La6GeP2S3 (space group C2/m) was studied in r2SCAN+rVV10, where its heat of formation equals -2.05 eV per atom.
Within DFT-r2SCAN, orthorhombic Ta3V3B4 (space group Amm2) is found to have a heat of formation of -0.79 eV per atom.
ScPt4Zn3 (space group I4/mmm) was studied in DFT-r2SCAN, where its heat of formation equals -0.85 eV per atom.
Gd5Si3 (space group P63/mcm) was studied in PBE0, where its heat of formation equals -0.73 eV per atom.
Within rev-vdW-DF2, triclinic HgZrS2 (space group P-1) is found to have a heat of formation of -1.21 eV per atom.
tetragonal Sr4Rh2Au2CN (space group I4/mmm) was studied in DFT-HSE06, where its heat of formation equals -0.53 eV per atom.
trigonal NaAgNpCl6 (space group P-31c) was studied in r2SCAN+rVV10, where its heat of formation equals -1.85 eV per atom.
Bi4InTe7 (space group P-3m1) was studied in r2SCAN+rVV10, where its heat of formation equals -0.28 eV per atom.
Within SCAN+rVV10, cubic K3SH (space group Pm-3m) is found to have a heat of formation of -0.84 eV per atom.
Within DFT-r2SCAN, orthorhombic FeNi14Pd (space group Amm2) is found to have a heat of formation of 0.01 eV per atom.
Within r2SCAN+rVV10, Sn4BiSb5 (space group I4/mmm) is found to have a heat of formation of 0.01 eV per atom.
In the lab, Na2U2O7 (phase not stated) shows a formation enthalpy of -3196.1 kJ/mol, or -3.0114 eV/atom (298.15 K, solution calorimetry). Within r2SCAN+rVV10, monoclinic Na2U2O7 (space group C2/m) is found to have a heat of formation of -3.03 eV per atom.
Within HSE06+D3, rhombohedral Sm2Mg2NiCuBi4 (space group R3m) is found to have a heat of formation of -0.63 eV per atom.
Within DFT-r2SCAN, triclinic Cu8Au2Ga (space group P-1) is found to have a heat of formation of -0.05 eV per atom.
Within r2SCAN+rVV10, monoclinic BaPaBeAs3 (space group P21/m) is found to have a heat of formation of -1.02 eV per atom.
Within r2SCAN+rVV10, monoclinic Bi2SO5 (space group Pc) is found to have a heat of formation of -1.47 eV per atom.
Within DFT-r2SCAN, YGaCl6 (space group R-3) is found to have a heat of formation of -1.88 eV per atom.
Within RPA@r2SCAN, trigonal Ga2AlN2As (space group P3m1) is found to have a heat of formation of -0.43 eV per atom.
Within DFT-r2SCAN, PdPtIn (space group P21/m) is found to have a heat of formation of -0.46 eV per atom.
CuCdFeSnO5 (space group Pmn21) was studied in r2SCAN+U, where its heat of formation equals -1.50 eV per atom.
Within DFT (LDA), CdHgZn2TeSe3 (space group Cm) (remark: doubtful: it includes the strain energy of another functional's geometry) is found to have a heat of formation of -0.41 eV per atom.
In experiments on LiAlSiO4 (eucryptite), the formation enthalpy is -507.1 kcal/mol (298 K). alpha-eucryptite (LiAlSiO4) was studied in DFT-r2SCAN, where its heat of formation equals -3.04 eV per atom.
tetragonal BaSrMn2O5 (space group P4/mmm) was studied in r2SCAN+U, where its heat of formation equals -2.56 eV per atom.
Within DFT-r2SCAN, tetragonal La2Rh3AuSb4 (space group P-4m2) is found to have a heat of formation of -0.88 eV per atom.
When PtO2 (phase not stated) is measured, the formation enthalpy is -0.4605 eV/atom. CdI2-type PtO2 was studied in RPA@r2SCAN, where its heat of formation equals -0.50 eV per atom.
tetragonal KNaLiVSe4 (space group I-4) was studied in r2SCAN+D3(BJ), where its heat of formation equals -1.12 eV per atom.
Experiment gives CdTe (F-43m) a formation enthalpy of -92.5 kJ/mol (single crystal, 298 K). wurtzite CdTe was studied in r2SCAN+rVV10, where its heat of formation equals -0.51 eV per atom.
Within r2SCAN+rVV10, monoclinic Bi2As (space group C2/m) is found to have a heat of formation of 0.02 eV per atom.
Within r2SCAN+rVV10, C13H15ClN2O6 (space group P21) is found to have a heat of formation of -0.33 eV per atom.
SrAuZn2Sn (space group I4mm) was studied in SevenNet-l3i5 (machine-learned potential), where its heat of formation equals -0.45 eV per atom.
Within HSE06+D3, monoclinic SiSeS (space group P21/c) is found to have a heat of formation of -0.62 eV per atom.
cubic Ba2CdSeO6 (space group Fm-3m) was studied in MACE-MPA-0 (machine-learned potential), where its heat of formation equals -1.84 eV per atom.